DFT results

We ran DFT (r2SCAN) on LaB2O4Cl in P-1 and found that its εs is 10.